| Formula | Symmetry | Method | Remark | Result |
|---|---|---|---|---|
| TaPO5 | P-4m2, #115 | r2SCAN meta-GGA | - | cell volume 392.6 Å³; number of formula units Z 4 |
| BaPtS | P63/mmc | r2SCAN meta-GGA | - | cell volume (6 atoms) 142.2 Å³ |
| tetragonal perovskite PTO | - | DFT (PBEsol) | - | cell volume (5 atoms) 62.92 Å³ |
| MgY3C | Pm-3m, #221 | HSE06 hybrid DFT | - | cell volume (Z = 1) 124.5 Å³ |
| rock-salt LaSb | Fm-3m | HSEsol | - | cell volume (8 atoms) 271.2 Å³ |
| BaHfV2O8 | P-3m1, #164 | vdW-DF-C09 | - | cell volume 197.0 Å³; number of atoms in the cell 12 |
| WSSe | P-3m1, #164 | SevenNet-l3i5+D3(BJ) (machine-learned potential) | - | cell volume (6 atoms) 112.8 Å³; volume per atom 18.81 Å³ |
| Zn6WO8 | Fm-3m, #225 | r2SCAN meta-GGA | - | cell volume 650.6 Å³; number of formula units Z 4 |
| Ti2Ni3Si4 | Cmce | PET-OMat-S (machine-learned potential) | - | cell volume (Z = 4) 456.7 Å³ |
| Pb5SSe2Te2 | R3m | DFT (PBEsol) | - | cell volume (hexagonal axes) 891.4 Å³; number of formula units Z 3 |
| CuSiP2 | I-42d, #122 | DFT (PBEsol) | - | cell volume 280.6 Å³; number of atoms in the cell 16; volume per atom 17.54 Å³ |
| hexagonal mercury(II) oxide | - | r2SCAN+rVV10 | - | cell volume 96.54 Å³; number of formula units Z 3; volume per atom 16.09 Å³ |
| Sc6Nb3C8 | P-31m, #162 | r2SCAN meta-GGA | - | cell volume 218.1 Å³; number of formula units Z 1 |
| LiAg11V12F72 | C2/m, #12 | r2SCAN meta-GGA | - | cell volume 2842 Å³; number of formula units Z 2; volume per atom 14.80 Å³ |
| HfZrN | Cmmm, #65 | r2SCAN meta-GGA | - | cell volume 189.0 Å³; number of atoms in the cell 12; volume per atom 15.75 Å³ |
| CaLuSeS | R3m, #160 | TM | doubtful: the cell isn't fully relaxed | cell volume (hexagonal axes, 12 atoms) 262.8 Å³; volume per atom 21.90 Å³ |